Calculated properties

[r2SCAN+rVV10] trigonal Zn2SrSb2 [P-3m1]: density ρ = 5.73 g/cc, formation energy with respect to competing phases = -34 meV per atom, cohesive energy Ec = 2.77 eV per atom